Simulation summary

GaSnSbO<sub>6</sub> [P-31c], hole carriers / r²SCAN + SOC (remark: The holes are so heavy that they may hop rather than move in bands, which the calculation assumes) / highest power factor over relaxation time (600 K) 45 ×10¹⁰ W/(m K² s) / highest power factor over relaxation time (900 K) 47 ×10¹⁰ W/(m K² s)
CuAuZn<sub>3</sub> [P2<sub>1</sub>/m] / r2SCAN / formation energy -0.11 eV/atom
SbPO<sub>2</sub>F<sub>6</sub> [P-1] / r²SCAN+rVV10 / field gradient Vzz (Sb) -6.99 ×10²¹ V/m² / field gradient's asymmetry (Sb) 0.71 / quadrupole coupling size (Sb) 91.8 MHz / highest NQR line (Sb) 25.5 MHz / field gradient Vzz (P) -4.27 ×10²¹ V/m² / field gradient's asymmetry (P) 0.90
ZrRh<sub>2</sub>Au [P4/mmm] / r2SCAN / states at the Fermi level per eV per atom of its element (Zr 4d) 0.22 / states at the Fermi level per eV per atom of its element (Rh 4d) 1.04 / states at the Fermi level per eV per atom of its element (Au 5d) 0.30
HfWMn<sub>2</sub> [Fm-3m] / r2SCAN / interband ε2 (3 eV) 31 / interband ε2 (5 eV) 12
Ni<sub>2</sub>TiAl [Fm-3m] / vdW-DF-cx / magnetic moment 0.00 μB/atom
Ba<sub>2</sub>GeTe<sub>4</sub> [Ama2] / r²SCAN+rVV10 / electron density of states mass 0.34 m_e / effective density of conduction states at 300 K 5e+18 per cm³ / distance to the next conduction band 0.84 eV / hole mass 0.97 m_e / hole density of states mass 1.2 m_e / effective density of valence states at 300 K 3.5e+19 per cm³
La<sub>2</sub>AuAl [P4/mmm] / r2SCAN (remark: metallic, and in good metals electrons carry most of the heat) / bulk over shear modulus 2.45 / longitudinal sound speed 3.47 km/s / transverse sound speed 1.79 km/s / mean sound speed 2.00 km/s / Debye temperature 198 K / minimum lattice thermal conductivity 0.43 W/(m K)
Te<sub>2</sub>O<sub>3</sub>F<sub>2</sub> [P-1] / r²SCAN+rVV10 / bulk over shear modulus 1.38 / longitudinal sound speed 3.43 km/s / transverse sound speed 2.08 km/s / mean sound speed 2.30 km/s / Debye temperature 283 K / minimum lattice thermal conductivity 0.72 W/(m K)
y-yttrium disilicate / r2SCAN / elastic constant (C11) 172 GPa / elastic constant (C12) 106 GPa / elastic constant (C13) 64.9 GPa / elastic constant (C22) 211 GPa / elastic constant (C23) 65.6 GPa / elastic constant (C33) 198 GPa
Ti<sub>2</sub>Nb<sub>2</sub>Co [I4/mmm] / r2SCAN / mean Bader basin volume (Ti) 11.4 Å³ / mean Bader basin volume (Nb) 19.1 Å³ / mean Bader basin volume (Co) 18.6 Å³
K<sub>2</sub>(H<sub>6</sub>TeO<sub>6</sub>)(NO<sub>3</sub>)<sub>2</sub>·2H<sub>2</sub>O [P2<sub>1</sub>/c] / HSE06 / calculated least direct gap 5.32 eV / calculated band gap with spin-orbit coupling 5.31 eV / calculated least direct gap with spin-orbit coupling 5.32 eV
LaTiTaO<sub>6</sub> [C2], electrons as charge carriers / HSE06 + SOC (remark: The electrons are so heavy that they may hop rather than move in bands, which the calculation assumes) / Seebeck coefficient at 600 K (doping 1e+18 per cm³) -798 μV/K / Seebeck coefficient at 600 K (doping 1e+19 per cm³) -600 μV/K / Seebeck coefficient at 600 K (doping 1e+20 per cm³) -402 μV/K / Seebeck coefficient at 600 K (doping 1e+21 per cm³) -206 μV/K
HoIrIn [P-62m] / r2SCAN / field gradient Vzz (In) -3.38 ×10²¹ V/m² / field gradient's asymmetry (In) 0.82 / quadrupole coupling size (In) 63.1 MHz / highest NQR line (In) 9.92 MHz
ordered Ba<sub>0.5</sub>Sr<sub>0.5</sub>PbSe<sub>2</sub> [P2/m] / TASK / electron effective mass 0.31 m_e
InSbSeTe<sub>2</sub> [R-3m], 2D sheet, layer count 2 / HSE06+D3 / calculated smallest direct gap 1.109 eV
indium(III) telluride (In<sub>2</sub>Te<sub>3</sub>) [Imm2], lattice parameters and atomic positions from r2SCAN+rVV10 / DD-RSH-CAM with spin-orbit coupling / calculated band gap 1.02 eV [measured: In2Te3 (F-43m): band gap 1.2 eV]
NbVRh<sub>6</sub> [P4/mmm] / r2SCAN / reflectance (450 nm) 69 % / reflectance (550 nm) 72 % / reflectance (633 nm) 69 % / reflectance (650 nm) 69 %
Ba<sub>2</sub>GaSn<sub>4</sub> [P2<sub>1</sub>/m] / r2SCAN / formation energy -0.52 eV/atom
LaFe<sub>2</sub>SiB [I4mm] / r2SCAN / electrons per atom (filled shells, Si 3p) 2.9 / band centre from the Fermi level (filled shells, Si 3p) -3.02 eV / electrons per atom (filled shells, B 2p) 2.6 / band centre from the Fermi level (filled shells, B 2p) -3.10 eV
Sc<sub>4</sub>Mo<sub>2</sub>AsTe [Cmmm] / HSE06 / formation energy 0.23 eV/atom
Am<sub>2</sub>Ge [P-62m] / r2SCAN / states at Fermi level with spin-orbit coupling 1.06 per eV per atom
3R-niobium disulfide, under +0.75% shear between [11-20] and [1-100] / rVV10 / lowest optical phonon at the zone centre (negative if imaginary) 202.2 cm⁻¹
ordered Zr<sub>0.5</sub>Ti<sub>1.5</sub>MoFe<sub>6</sub> [P-62m] / r2SCAN / density 7.50 g/cm³ / energy above competing phases 80 meV/atom / cohesive energy 4.90 eV/atom / states at Fermi level 0.67 per eV per atom
amorphous Ga<sub>0.29</sub>In<sub>0.29</sub>Si<sub>0.29</sub>Zn<sub>0.13</sub>O<sub>1.58</sub> / r²SCAN with HSE06's shift (remark: a learned potential made the glass) / calculated Tauc gap 3.30 eV / refractive index at 633 nm 1.826
Sc<sub>13</sub>Os<sub>3</sub>Br<sub>16</sub> [Pnnm] / r²SCAN+rVV10 / net spin moment (with spin-orbit coupling) 0.93 μB per formula unit
PdRu<sub>6</sub>Sn<sub>4</sub> [P3m1] / MACE-MPA-0 (machine-learned potential) / volume 17.2 Å³/atom
TiTa<sub>2</sub>Se<sub>4</sub> [C2/m] / r2SCAN / shortest distance between two atoms 2.573 Å
BaNiCuSi [P6<sub>3</sub>mc] / PET-OMat-S (machine-learned potential) / shear modulus (Hill average) 27.49 GPa / Young's modulus (Hill average) 72.18 GPa / elastic constant C11 146.1 GPa / elastic constant C12 56.37 GPa / elastic constant C13 22.67 GPa / elastic constant C33 102.4 GPa
Cs<sub>2</sub>AgF<sub>4</sub> [Cmce] / r2SCAN / formation energy -2.32 eV/atom
BaLaFeHfO6 [I-4] / HSE06 (remark: not the ground state) / magnetic moment 0.50 μB/atom
CsAcSe<sub>2</sub> [P6<sub>3</sub>/mmc] / HSE06 / bulk modulus 30 GPa